Calculated properties

| Formula | Space group | Theory | net magnetic moment μ [μ_B/atom] |
|---|---|---|---|
| Bi2Br2IPTe3 | #157 | rev-vdW-DF2 | 0.00 |
| I6MnPu | #162 | r2SCAN+U+rVV10 | 0.00 |
| GaO6Sb3 | #9 | r2SCANh | 0.00 |
| CsOsF6 (caesium hexafluoroosmate(V)) | #166 | rSCAN | 0.38 |
| Mg2Ge3O8 | C2/m | r2SCANh | 0.00 |
| PbCrO(BO3) | Pnma | r2SCAN+U | 0.00 |
| CoTaTe3 | #11 | r2SCAN+rVV10 | 0.00 |
| Fe3Ta4 | #191 | DFT (r2SCAN) | 0.69 |
| FeNi6Pt2 | #12 | DFT (r2SCAN) | 0.90 |
| Al4CoNi2Ru | #38 | DFT (PBEsol) | 0.05 |
| CeO (cerium monoxide) | #225 | r2SCAN+rVV10 | 0.00 |
| Nb2V | #164 | r2SCAN+D4 | 0.31 |